Boltzmann equation in r2SCAN+U predicts that Ni2 O4 Pt1 (Cmmm) (temperature: 300) (remark: without scattering by spins) has an isotropically averaged lattice contribution to the thermal conductivity at 300 K (DFT+U, r2SCAN functional) of 18.2 W/m·K, a lowest directional κL at 300 K (r2SCAN+U, phonon BTE) of 11.20 W/m·K and a ratio of maximum to minimum directional lattice thermal conductivity at 300 K from the Boltzmann transport equation with r2SCAN+U of 2.83.
Boltzmann equation in r2SCAN+U gives Ba1 Ho2 Ni1 O5 (Immm) (temperature: 300) (remark: without scattering by spins) an isotropically averaged lattice contribution to the thermal conductivity at 300 K (DFT+U, r2SCAN functional) of 3.47 W/m·K, a lowest directional κL at 300 K (r2SCAN+U, phonon BTE) of 2.78 W/m·K and a ratio of maximum to minimum directional lattice thermal conductivity at 300 K from the Boltzmann transport equation with r2SCAN+U of 1.46.
Boltzmann equation in r2SCAN+U gives Cr1 Mo1 O6 Si1 (P42nm) (temperature: 300) (remark: without scattering by spins) an isotropically averaged lattice contribution to the thermal conductivity at 300 K (DFT+U, r2SCAN functional) of 30.3 W/m·K, a lowest directional κL at 300 K (r2SCAN+U, phonon BTE) of 30.19 W/m·K and a ratio of maximum to minimum directional lattice thermal conductivity at 300 K from the Boltzmann transport equation with r2SCAN+U of 1.02.
Boltzmann equation in r2SCAN+U predicts that ZnCo2O4 (zinc cobaltite) (Fd-3m) (temperature: 300) has an isotropically averaged lattice contribution to the thermal conductivity at 300 K (DFT+U, r2SCAN functional) of 61.5 W/m·K, a lowest directional κL at 300 K (r2SCAN+U, phonon BTE) of 61.52 W/m·K, a ratio of maximum to minimum directional lattice thermal conductivity at 300 K from the Boltzmann transport equation with r2SCAN+U of 1.00, a mean relative phonon linewidth at 300 K (BTE, r2SCAN+U) of 0.31 % and a relative contribution of phonon coherences to the lattice thermal conductivity at 300 K (BTE, r2SCAN+U) of 1.14 %.